Computed values

formula; space group; functional; result
NbNi4; Imma; r2SCAN; "unit-cell volume 235.6 Å³; number of formula units Z 4; volume per atom 11.78 Å³"
Ba2O6TaTi; P4/mmm; PET-OMat-S (machine-learned potential); "unit-cell volume 137.0 Å³; number of atoms in the cell 10"